MgIn₂Sn₃ (Cmmm) was studied in r²SCAN, where its volume of the unit cell equals 318.8 Å³, its number of formula units Z equals 2 and its volume per atom equals 26.57 Å³.
Ni₂CuIn (Pmmm) was studied in MS-B86bl, where its cell volume equals 51.96 Å³ and its number of atoms in the cell equals 4.
Within PBE+D3, InGa₅As₃Sb₃ (Cm) is found to have a volume of the conventional unit cell of 663.9 Å³ and a number of formula units Z of 2.
Within r2SCAN+rVV10, Cs₄Sn₂I₇Br₅ (Pm) is found to have a cell volume V of 723.4 Å³ and a number of atoms in the cell of 18.
Within r2SCAN+D3(BJ), C₈H₇BrO₂Ru (P1̄) is found to have a volume of the conventional unit cell of 450.3 Å³, a number of formula units Z of 2 and a volume per atom of 11.85 Å³.
Cs2Se3 (Cmc21) was studied in PET-MAD-S 1.6 (machine-learned potential), where its unit-cell volume (Z = 4) equals 778.0 Å³.
Pt was studied in GGA-PBE, where its volume of the unit cell (4 atoms) equals 62.48 Å³.
Within MACE-MPA-0 (machine-learned potential), SnSi₄C₃Ge₂ (P3m1) is found to have a cell volume V of 148.6 Å³ and a number of formula units Z of 1.
SnPb₈Si (Cm) was studied in PBEsol+D3(BJ), where its cell volume equals 732.8 Å³ and its number of formula units Z equals 2.
Within r2SCAN+rVV10, La₂SnO₅ (P2₁/c) is found to have a conventional cell volume (Z = 8) of 883.2 Å³.
Within GGA-PBEsol, ZnAlGaSe₃Te (P1) is found to have a unit cell volume of 176.1 Å³ and a number of atoms in the cell of 7.
In₂GaSb₃ (Imm2) was studied in WC, where its unit-cell volume equals 388.5 Å³ and its number of atoms in the cell equals 12.
Within r2SCAN+rVV10, LiSrVO₄ (P6₃) is found to have a conventional cell volume (14 atoms) of 197.1 Å³.
MgGa₂Te₄ (R3̄m) was studied in r2SCAN+rVV10, where its unit cell volume (hexagonal axes) equals 644.7 Å³, its number of formula units Z equals 3 and its volume per atom equals 30.70 Å³.
LaGe (Pnma) was studied in GGA-PBEsol, where its unit cell volume equals 207.1 Å³ and its number of atoms in the cell equals 8.
Within vdW-DF-C09, CsKTeCl6 (F-43m) is found to have a cell volume V of 1003 Å³ and a number of formula units Z of 4.